First-principles data

## Cd2TeS [R3m]
r²SCAN+rVV10 and r²SCAN results
electron Frohlich coupling: 0.364
electron polaron binding: 10 meV
electron polaron mass: 0.11 m_e
hole Frohlich coupling: 0.823
hole polaron binding: 23 meV
hole polaron mass: 0.68 m_e

## ZnO [P3m1]
r2SCAN meta-GGA results
electron Frohlich coupling: 0.709
electron polaron binding: 50 meV
electron polaron mass: 0.22 m_e
hole Frohlich coupling: 2.13
hole polaron binding: 152 meV

## Al4BaO7 [C2/c, No. 15]
r2SCAN meta-GGA results
electron Frohlich coupling: 2.57
electron polaron binding: 149 meV
electron polaron mass: 0.73 m_e
mean longitudinal polar phonon: 56 meV

## ordered In0.875Al0.125As [F-43m, No. 216]
r²SCAN+rVV10 and r²SCAN results
electron Frohlich coupling: 0.058
electron polaron binding: 1.7 meV
electron polaron mass: 0.030 m_e
hole Frohlich coupling: 0.228
hole polaron binding: 6.8 meV

## Sm2O2S (samarium oxysulfide) [P-3m1, No. 164]
r2SCAN meta-GGA results
electron Frohlich coupling: 1.65
electron polaron binding: 95 meV
electron polaron mass: 0.88 m_e
hole Frohlich coupling: 2.39
hole polaron binding: 140 meV
hole polaron mass: 2.3 m_e

## B36CCa3Si9 [R3m, No. 160]
r2SCAN meta-GGA results
electron Frohlich coupling: 0.370
electron polaron binding: 14 meV
hole Frohlich coupling: 0.378
hole polaron binding: 14 meV
hole polaron mass: 0.85 m_e
mean longitudinal polar phonon: 37 meV

## Bi2ScInO6 [R3]
r2SCAN meta-GGA results
electron Frohlich coupling: 2.10
electron polaron binding: 125 meV
electron polaron mass: 1.1 m_e
mean longitudinal polar phonon: 58 meV

## Ba3Al2F12 [Pnnm]
r2SCAN meta-GGA results
electron Frohlich coupling: 4.69
electron polaron binding: 198 meV
electron polaron mass: 1.7 m_e
mean longitudinal polar phonon: 39 meV

## Y3BiO7 [P-1]
r2SCAN meta-GGA results
electron Frohlich coupling: 2.31
electron polaron binding: 143 meV
electron polaron mass: 1.3 m_e
mean longitudinal polar phonon: 60 meV

## SrBiCuS3 [P21/m]
r2SCAN meta-GGA results
electron Frohlich coupling: 1.87
electron polaron binding: 57 meV
hole Frohlich coupling: 3.86
hole polaron binding: 121 meV
mean longitudinal polar phonon: 29 meV

## Ba2OSe [P4/nmm]
r²SCAN+rVV10 and r²SCAN results
electron Frohlich coupling: 2.59
electron polaron binding: 78 meV
electron polaron mass: 0.80 m_e
hole Frohlich coupling: 5.41
hole polaron binding: 171 meV
mean longitudinal polar phonon: 29 meV

## leonardsenite (MgAlF5·2H2O)
r2SCAN meta-GGA results
electron Frohlich coupling: 3.24
electron polaron binding: 248 meV
electron polaron mass: 1.1 m_e
mean longitudinal polar phonon: 73 meV

## Sr2GaNbO6 [I4/m]
r2SCAN meta-GGA results
electron Frohlich coupling: 3.83
electron polaron binding: 298 meV
electron polaron mass: 5.8 m_e
hole Frohlich coupling: 3.79
hole polaron binding: 294 meV

## I6K2O18Ti [R-3, No. 148]
r2SCAN meta-GGA results
electron Frohlich coupling: 5.52
hole Frohlich coupling: 8.28
mean longitudinal polar phonon: 48 meV

## AsPRu [Pmn21, No. 31]
r2SCAN meta-GGA results
electron Frohlich coupling: 0.329
electron polaron binding: 13 meV
electron polaron mass: 0.77 m_e
hole Frohlich coupling: 0.367
hole polaron binding: 15 meV
hole polaron mass: 0.94 m_e

## Be(OH)2 [P212121]
r2SCAN meta-GGA results
electron Frohlich coupling: 1.67
electron polaron binding: 191 meV
electron polaron mass: 0.74 m_e
hole Frohlich coupling: 4.51
mean longitudinal polar phonon: 112 meV

## CuAu-type In0.5Ga0.5P
r2SCAN meta-GGA results
electron Frohlich coupling: 0.130
electron polaron binding: 5.8 meV
electron polaron mass: 0.11 m_e
hole Frohlich coupling: 0.236
hole polaron binding: 10 meV
hole polaron mass: 0.37 m_e

## Sr4BiPO [I4mm]
r²SCAN+rVV10 and r²SCAN results
electron Frohlich coupling: 1.16
electron polaron binding: 30 meV
electron polaron mass: 0.34 m_e
hole Frohlich coupling: 1.78
hole polaron binding: 47 meV

## TlH2PO3 (thallium dihydrogen phosphite) [Pna21, No. 33]
r2SCAN meta-GGA results
electron Frohlich coupling: 4.25
electron polaron binding: 154 meV
hole Frohlich coupling: 8.84
mean longitudinal polar phonon: 34 meV

## Ca(H2PO4)2·H2O [P-1]
r²SCAN+rVV10 and r²SCAN results
electron Frohlich coupling: 2.92
electron polaron binding: 212 meV
electron polaron mass: 1.1 m_e
hole Frohlich coupling: 11.7
mean longitudinal polar phonon: 70 meV